Calculated properties

Y5Sn3S (P6_3/mcm) was studied in r2SCAN, where its shear elastic modulus equals 53.3 GPa, its Young's modulus equals 129 GPa, its ν equals 0.21, its mass density equals 5.86 g/cm3, its bulk modulus B equals 72.2 GPa and its universal elastic anisotropy index equals 0.12.

Within r2SCAN+rVV10, CaLa2ScSe4 (P2/m) is found to have a shear elastic modulus of 38.2 GPa, a Young's modulus of 97.4 GPa, a ν of 0.27, a mass density of 5.57 g/cm3, a bulk modulus B of 71.8 GPa and a universal elastic anisotropy index of 2.0.

Within r2SCAN, AlCr2O6 (P4_2/mnm) is found to have a shear elastic modulus of 124 GPa and a Young's modulus of 316 GPa.

sodalite-type Na4Ga3Ge3O12Cl was studied in r2SCAN, where its shear elastic modulus equals 20.8 GPa, its Young's modulus equals 55.4 GPa, its ν equals 0.34, its mass density equals 3.27 g/cm3, its bulk modulus B equals 56.4 GPa and its universal elastic anisotropy index equals 0.46.

Within r2SCAN, CaGeF6 (P312) is found to have a shear elastic modulus of 21.2 GPa, a Young's modulus of 55.1 GPa, a ν of 0.30, a mass density of 3.47 g/cm3, a bulk modulus B of 43.7 GPa and a universal elastic anisotropy index of 5.1.

Sr3Cu2Si4 (C2/m) was studied in r2SCAN, where its shear elastic modulus equals 44.9 GPa, its Young's modulus equals 110 GPa, its ν equals 0.22, its mass density equals 4.10 g/cm3, its bulk modulus B equals 64.0 GPa and its universal elastic anisotropy index equals 0.17.

CdSnSbP (Cc) was studied in r2SCAN+rVV10, where its shear elastic modulus equals 25 GPa and its Young's modulus equals 65 GPa.

Within r2SCAN, CaZr3N4 (P63/mmc) is found to have a shear elastic modulus of 142 GPa, a Young's modulus of 349 GPa, a ν of 0.23, a mass density of 6.08 g/cm3, a bulk modulus B of 211 GPa and a universal elastic anisotropy index of 0.04.

Within r2SCAN+rVV10, Ba2EuCl7 (P2_1/c) is found to have a shear elastic modulus of 14.8 GPa, a Young's modulus of 38.8 GPa, a ν of 0.31, a mass density of 4.02 g/cm3, a bulk modulus B of 32.7 GPa and a universal elastic anisotropy index of 0.34.

Within r2SCAN, SrCu2Al3 (Cmcm) is found to have a shear elastic modulus of 54 GPa and a Young's modulus of 132 GPa.

Within r2SCAN+U, Ce(SO4)(OH) (P2_1/c) is found to have a shear elastic modulus of 32.9 GPa, a Young's modulus of 87.1 GPa, a ν of 0.32, a mass density of 4.44 g/cm3, a bulk modulus B of 82.2 GPa and a universal elastic anisotropy index of 1.5.

Within r2SCAN, LuMoO4Br (P-1) is found to have a shear elastic modulus of 28.5 GPa, a Young's modulus of 74.2 GPa, a ν of 0.30, a mass density of 5.72 g/cm3, a bulk modulus B of 61.8 GPa and a universal elastic anisotropy index of 1.1.